First-principles data

When hexagonal Mn5Ni (P-62m, #189) is calculated with MEAM (force field), the unit cell volume is 73.46 Å³, the number of formula units Z is 1 and the volume per atom is 12.24 Å³.

When hexagonal RuIr (P-6m2, #187) is calculated with DFT-PBEsol, the unit cell volume is 27.37 Å³ and the number of atoms in the cell is 2.

We ran DFT-PBEsol on Ba2SrFeSe6 (I4/m) and found that its unit cell volume (20 atoms) is 561.0 Å³.

We ran SevenNet-0 (machine-learned potential) on tetragonal CaCu2P4 (I4/mmm, #139) and found that its volume of the conventional unit cell is 254.1 Å³ and its number of atoms in the cell is 14.

When Cs2Cd3S4 (Ibam) is calculated with DFT (r2SCAN), the unit-cell volume is 1076 Å³ and the number of atoms in the cell is 36.

We ran DFT-PBEsol on cubic CrO2 (Pa-3, #205) and found that its unit-cell volume is 102.6 Å³ and its number of formula units Z is 4.

When η-Hf3N2 (R-3m) is calculated with MACE-MPA-0 (machine-learned potential), the unit cell volume (hexagonal axes) is 208.5 Å³ and the number of formula units Z is 3.

We ran DFT (LDA) on cubic AgCuAl6 (Fm-3m, #225) and found that its cell volume (Z = 4) is 485.2 Å³.

When Mg3Y3Zn2Al (P-62m) is calculated with DFT-PBEsol, the unit cell volume is 202.0 Å³ and the number of atoms in the cell is 9.

We ran DFT (r2SCAN) on LiTiPtAl (F-43m) and found that its unit-cell volume (Z = 4) is 227.8 Å³ and its volume per atom is 14.24 Å³.

When Ca2NiSi3 (Fmmm) is calculated with DFT (r2SCAN), the cell volume V is 952.8 Å³ and the number of atoms in the cell is 48.

When cubic Li3As (Fm-3m, #225) is calculated with PET-MAD-S 1.6+D3(BJ) (machine-learned potential), the unit-cell volume (16 atoms) is 219.4 Å³.

When wurtzite CdS (P63mc, #186) is calculated with hybrid DFT (HSE06), the unit cell volume is 102.0 Å³ and the number of formula units Z is 2.

We ran MEAM (force field) on tetragonal VPd7 (I4/mmm, #139) and found that its unit cell volume (Z = 2) is 233.5 Å³.

We ran DFT (r2SCAN) on cubic CoNiGa2 (Fm-3m, #225) and found that its unit cell volume (Z = 4) is 191.0 Å³.

We ran DFT-PBEsol on monoclinic Lu3AlC2F4 (Cm, #8) (remark: doubtful: two programs disagree under PBEsol) and found that its volume of the unit cell (Z = 2) is 263.7 Å³.